Computed values

When intermetallic V3W5 (Im-3m) ([111] axis strained uniaxially by -2.4%) is calculated with PBEsol+DMFT, the electronic heat capacity coefficient γ is 10.640 mJ/(mol K²).
We ran PBEsol+DMFT on the (100) facet of intermetallic Pt5Ni4 (C2/m) (t_film = 8.0 Å) and found that its electronic heat capacity coefficient γ is 93.24 mJ/(mol K²).